DFT results

Within r²SCAN, a Cl interstitial (Clᵢ) in Ag₄Zn₃Al₂ (P-1) (remark: with the framework broken) is found to have an Eb of one added Cl atom of -1.61 eV.